r²SCAN+rVV10 predicts that CuAlGeTe4 in I-4 has an E_above_hull of 0.0 meV/atom, a cohesive energy E_c of 3.39 eV per atom, a calculated density of 5.49 g cm⁻³ and a ΔE_f with SOC of -0.245 eV per atom. r²SCAN+rVV10 gives C2H10ClN2O2P in P21 an E_above_hull of 89 meV/atom, a cohesive energy E_c of 3.94 eV per atom and a calculated density of 1.73 g cm⁻³.